formula	space group	system	method	result
Sc4Rh2PdSn	R-3m	-	DFT (r2SCAN)	permittivity at 633 nm (ε1) -0.99; permittivity at 633 nm (ε2) 6.8
SbAsSe3	Pnma, no. 62	V_Sb×, Sb-rich	r2SCAN+rVV10	formation energy 1.77 eV
MnCuNa2Br6	P1, no. 1	-	r2SCAN+U+rVV10	energy above hull 50 meV/atom; density 3.88 g/cm³
SrCaMnP2O8	P-1, no. 2	-	r2SCAN+U	energy above hull 16 meV/atom; density 3.69 g/cm³